Calculated properties

orthorhombic copper germanium selenide [Imm2, orthorhombic] / PBEsol / N(E) within ~0.2 eV of E_F: 0.152 states/eV per atom
aluminum antimonide (100) (F-43m) covered by YGe3 (010) (Cmcm) / r2SCAN+rVV10 (remark: this method failed a lab check: work of separation) / work of separation: 1.68 J/m^2
α-aluminum oxide / r2SCAN with HSE06 band edges / p-type limit of E_F − E_V: 0.86 eV / n-type pinning energy below the conduction band minimum: 1.54 eV
Ba2ZrPbO6 [Fm-3m, cubic], +0.5% uniaxial deformation along [111] / HSE06 / theoretical bandgap energy: 3.8 eV
Im-3m Fe(100) on F-43m ZnTe(100), fit 2 / r2SCAN+rVV10 with HSE06 band edges (remark: this method failed a lab check: a barrier's change between two metals on one substrate) / E_c − E_F at the interface: 1.42 eV / E_F − E_v at the interface: 0.610 eV
R-3m Bi4Se3(0001) on P63/mmc V2AlC(0001) / r2SCAN+rVV10 / work of separation: 2.77 J/m^2 / shortest nearest-neighbour distance across the interface: 2.46 Å / ΔΦ (Bi4Se3 relative to V2AlC): 0.23 eV
BaCaFe4O8 [P-31m] / r2SCAN+U / barium electric field gradient (V_zz): -5.32 ×10²¹ V/m² / EFG asymmetry (Ba): 0.00 / size of the Ba NMR quadrupolar coupling C_Q: 30.4 MHz / frequency of the uppermost Ba NQR line: 15.2 MHz / calcium electric field gradient (V_zz): -2.23 ×10²¹ V/m² / EFG asymmetry (Ca): 0.00
C4H8CdO6 [P21/c, monoclinic] / r2SCAN+rVV10 / G: 12.3 GPa / modulus of elasticity in tension: 31.6 GPa / Poisson's ratio ν: 0.29 / ρ: 2.64 g cm⁻³ / bulk modulus of elasticity: 21.5 GPa / Ranganathan–Ostoja-Starzewski anisotropy index: 1.3
Ba2SrThSe7 [Imm2, orthorhombic] / r2SCAN+rVV10 / distance to the convex hull: 21 meV atom⁻¹ / cohesive energy of the solid: 4.77 eV/atom / ρ: 5.67 g cm⁻³ / DFT+SOC formation energy: -1.891 eV/atom
Cu3Mg2SbO6 [R-3c] / r2SCAN + SOC (remark: The undoped crystal's own electrons and holes change the coefficient by 10 μV/K or more up to 10¹⁸ per cm³ at 900 K, and the second set's often at heavier doping and lower temperature too. Those values hang on the gap, and on giving electrons and holes the same relaxation time. r2SCAN usually makes a gap too narrow. HSE06 gives these bands a gap of 2.50 eV) / intrinsic electron or hole concentration at 900 K: 5.1e+16 cm⁻³
Zr7N8 [P-1, triclinic], iron dissolved at low concentration / PBEsol / enthalpy of solution of Fe substituting for Zr: 0.96 eV / heat of solution of iron on the zirconium sublattice at the solubility limit: 1.19 eV / ΔV per Fe-for-Zr substitution: -3.3 Å^3
CsLaSe2 [R-3m] / PBEsol / lowest ω_opt(Γ) (< 0 if imaginary): 52.94 cm-1 / ε_∞ (isotropic average): 5.458 / average lattice thermal conductivity at room temperature: 1.925 W/mK / lattice thermal conductivity perpendicular to the c axis at room temperature: 2.209 W/mK / lattice thermal conductivity parallel to c (300 K): 1.359 W/mK / mean phonon thermal conductivity κ_ph at room temperature, excluding phonon-isotope scattering: 1.936 W/mK